Computed values

r2SCAN+rVV10 shifted to the HSE06 gap gives C9H9Br2CuN2 (space group C2/m) a calculated onset energy in excess of the band gap E_g of 0.05 eV, a direct absorption onset at α = 10 μm⁻¹ of 1.27 eV and a maximum theoretical PV efficiency for a 0.5-micrometer-thick absorber (direct absorption only) of 28.7 %. r2SCAN+rVV10 shifted to the HSE06 gap gives tetragonal Cs₄OI₂ (space group I4/mmm) a calculated onset energy in excess of the band gap E_g of 1.45 eV, a direct absorption onset at α = 10 μm⁻¹ of 5.74 eV, a direct absorption coefficient at 589 nm of 0.056 per μm and a maximum theoretical PV efficiency for a 0.5-micrometer-thick absorber (direct absorption only) of 3.5 %.